Within DFT-r2SCAN, SrGa2GeN4 (P6122) is found to have a magnetic moment of 0.00 μB/formula unit. the lithium lanthanum iron oxide LiLa2FeO6 (R-3) was studied in HSE06+D3, where its magnetic moment equals 0.00 μB/formula unit. cubic Laves phase GdPt2 was studied in AM05, where its magnetic moment equals 7.01 μB/formula unit. Within r²SCAN+rVV10, MnGeN2 (P-4m2) is found to have a magnetic moment of 0.00 μB/formula unit. the rubidium potassium iron fluoride Rb2KFe2F7 (I4/mmm) was studied in DFT-r2SCAN, where its magnetic moment equals 0.00 μB/formula unit. Within PBE+D3(BJ), ScVAs2I2 (Cm) (remark: another spin order may be lower) is found to have a magnetic moment of 1.98 μB/formula unit. Zn2GeSe4 (Fd-3m) was studied in DFT-r2SCAN, where its magnetic moment equals 0.00 μB/formula unit. Within DFT-r2SCAN, CaMn2C2 (I4/mmm) is found to have a magnetic moment of 0.00 μB/formula unit.